Computed values

When Pu₃Al (space group P4mm) is calculated with optB86b-vdW+U+SOC, the total magnetic moment per formula unit is 0.00 μB.

We ran r2SCAN on Sc₅Mg₃Ni₂Cd₂ (space group F4̄3m) and found that its total magnetic moment per formula unit is 0.00 μB.